DFT results

1. Pa2Sb3Te (space group P4mm): r²SCAN+rVV10 unit cell volume (6 atoms) 167.8 Å³, volume per atom 27.97 Å³
2. RbAg2Te2 (space group I4/mmm): r2SCAN meta-GGA unit cell volume (10 atoms) 311.4 Å³
3. barium tellurite (BaTeO3) (space group #62): r2SCAN meta-GGA unit cell volume 387.4 Å³, number of formula units Z 4
4. RhCo3Al10 (space group P63/mmc): DFT (PBE) unit cell volume 401.0 Å³, number of formula units Z 2, volume per atom 14.32 Å³